Simulation summary

Task: estimate the hybrid DFT (HSE06) result for Co₂Pd₂Ni (space group I4mm, no. 107) (remark: another spin order may be lower).
Answer: net moment per formula unit 5.53 μB

Q: What does DFT (r2SCAN) give for In2AlN3 (space group P63mc)?
A: The magnetic moment is 0.00 μB/formula unit.

Q: What does r2SCAN+rVV10 give for Fr2AgTaS4 (space group C2)?
A: The magnetic moment per formula unit is 0.00 μB.

Task: estimate the DFT (PBEsol) result for BaFeTeO6 (space group P312).
Answer: magnetic moment 2.00 μB per formula unit

Task: estimate the SCAN+rVV10 result for FeRh2Ga (space group P4/mmm) (remark: other calculations of this phase find no net moment).
Answer: magnetic moment 4.41 μB/formula unit

Task: estimate the DFT (r2SCAN) result for Lu₁₀Mn₁₃C₁₈ (space group I-43m, no. 217) (remark: the magnetic order is undecided).
Answer: total magnetic moment 4.89 μB/formula unit

Q: What does DFT (r2SCAN) give for Na₄OsO₅ (space group I4, no. 79)?
A: The total magnetic moment per formula unit is 2.0 μB.

Q: What does r2SCAN+rVV10 give for NaCaAlH2F4 (space group P321)?
A: The magnetic moment per formula unit is 0.00 μB.

Task: estimate the BEEF-vdW result for NaNiO₂ (space group P2₁/c, no. 14) (remark: other calculations of this phase find no net moment).
Answer: magnetic moment per formula unit 1.0 μB

Task: estimate the DFT (r2SCAN) result for Ca₂In₃MnS₈ (space group R-3m, no. 166) (remark: another spin order may be lower).
Answer: total magnetic moment 4.00 μB/formula unit

Q: What does DFT (r2SCAN) give for Ag₁₈FeN₆Se₅O₁₈ (space group P3, no. 143) (remark: the magnetic order is undecided)?
A: The net moment is 2.00 μB/formula unit.

Task: estimate the r2SCAN+rVV10 result for LaMnSbO (space group P4/nmm, no. 129).
Answer: magnetic moment per formula unit 0.00 μB